UIrSi₂ (Immm)
functional: DFT-PBEsol
calculated density: 11.81 g cm⁻³
avg. NN distance rNN: 2.517 Å
cell length a: 4.191 Å
unit cell dimension b: 8.377 Å
length of lattice vector c: 15.58 Å
mean radius of the first coordination shell around the silicon site: 2.416 Å

(C₁₀H₁₀N₂)(C₄O₄) (P1̄)
functional: r²SCAN+rVV10
electron effective mass along the a axis: 5.3 mₑ

CaSn (Cmcm)
functional: DFT-r2SCAN
temperature coefficient of resistance (TCR) at room temperature: 0.35 % per K
volume resistivity at 77 K: 7.3 μΩ-cm
resistivity of a 8 nm nanowire along the most favorable of the three axes at room temperature: 59 μΩ-cm
current-weighted carrier mean free path ℓ (300 K): 9.6 nm
τ_Drude (300 K): 15 fs
electronic thermal conductivity from the Wiedemann–Franz law at room temperature: 19 W/(m K)

silver bromide (100) (Fm3̄m) deposited on barium stannate (100) (Pm3̄m)
functional: r²SCAN+rVV10 with HSE06 band edges
valence band discontinuity ΔEv (positive if higher in AgBr): 1.79 eV
conduction band discontinuity ΔEc (positive if higher in AgBr): 1.15 eV